Simulation summary

formula & space group & theory & remark & result \\
\hline
tetragonal RbCuCl2F & I4/mcm & DFT (r2SCAN) & - & net magnetic moment per f.u. 0.00 μ_B \\
eskolaite (Cr2O3) & - & r2SCAN+D3 & in its own antiferromagnetic order & total spin moment 0.00 μB/formula unit \\
monoclinic SiAs & C2/m & DFT (r2SCAN) & - & magnetic moment 0.00 μB per formula unit \\
rhombohedral LiCuF2 & R-3m & hybrid DFT (HSE06) & - & total magnetic moment 0.00 μB per formula unit \\
CaGe4Sb3Te2 & R-3m & DFT (r2SCAN) & - & net moment per formula unit 0.00 μB \\
orthorhombic CaSbS2Br & Pnma & r2SCAN+rVV10 & - & net magnetic moment 0.00 μB per formula unit \\
monoclinic CsKOsBr6 & C2 & r2SCAN+rVV10 & - & net moment per formula unit 0.00 μB \\
rhombohedral TlCdAsTe3 & R3m & DFT (r2SCAN) & - & magnetic moment per formula unit 0.00 μB \\
monoclinic Mn3O2(TeO3)2 & C2 & r2SCAN+U+rVV10 & the magnetic order is undecided & net moment 3.00 μB/formula unit \\
AgCd2GaSe2S2 & Cm & r2SCAN+rVV10 & - & net moment per formula unit 0.00 μB \\
orthorhombic Ca2SmIr & Cmcm & DFT-PBEsol & another spin order may be lower & total magnetic moment per formula unit 6.0 μB \\
rhombohedral Na3AuTe2 & R-3c & DFT (r2SCAN) & - & magnetic moment 0.00 μB/formula unit \\
monoclinic La2ScAlO6 & C2/m & DFT (r2SCAN) & - & total magnetic moment 0.00 μB per formula unit \\
rhombohedral MgNiTi2O6 & R3 & r2SCAN+U & - & magnetic moment 0.00 μB per formula unit \\
rosiaite-type MnSb2O6 & - & HISS & other calculations of this phase find no net moment & total magnetic moment 5.00 μB per formula unit \\
rhombohedral NpZr3N6 & R-3 & DFT (r2SCAN) & - & magnetic moment per formula unit 0.00 μB \\
Ag2AlBS4 & I-4 & hybrid DFT (HSE06) & - & total spin moment 0.00 μB/formula unit \\
trigonal Hf3V2S2Se8 & P3m1 & vdW-DF-cx & another spin order may be lower & total magnetic moment per formula unit 2.14 μB \\
SrTiInSi2 & Cmcm & DFT (r2SCAN) & the magnetic order is undecided & total magnetic moment 0.00 μB per formula unit \\
cubic Nd2Ge2O7 & Fd-3m & DFT (r2SCAN) & 4f moments left out & total magnetic moment 0.00 μB per formula unit \\
B1 AgBr & - & HSE06+D3 & - & net moment 0.00 μB/formula unit \\
monoclinic Ca2Bi2TiTa2O12 & Pc & DFT (r2SCAN) & - & net magnetic moment per f.u. 0.00 μ_B \\
orthorhombic LuReSi & Pnma & DFT (r2SCAN) & - & total spin moment 0.00 μB per formula unit \\
tetragonal Ni2MnFe & P4/mmm & DFT (r2SCAN) & - & magnetic moment 7.53 μB/formula unit \\
rhombohedral Ir4Ga5Al6 & R3 & DFT (r2SCAN) & - & total magnetic moment 0.00 μB per formula unit \\
monoclinic CoGeO3 & - & DFT (r2SCAN) & - & magnetic moment 0.00 μB per formula unit \\
rhombohedral Zn3In2Se6 & R3 & r2SCAN+rVV10 & - & total spin moment 0.00 μB per formula unit \\
tetragonal Pb3Sc2Cr2As2O5 & I4/mmm & DFT-PBEsol & - & magnetic moment per formula unit 0.00 μB \\
rhombohedral Ba2SrMnReO8 & R3m & HISS & another spin order may be lower & magnetic moment 4.00 μB/formula unit \\
cubic CoTiTe & F-43m & DFT (r2SCAN) & the magnetic order is undecided & total spin moment 0.61 μB per formula unit \\
V9Mn12InGa2 & I4/mmm & DFT (r2SCAN) & - & magnetic moment 12.05 μB/formula unit \\
L10 FePt & P4/mmm & r2SCAN+D3 & - & magnetic moment per formula unit 3.5 μB \\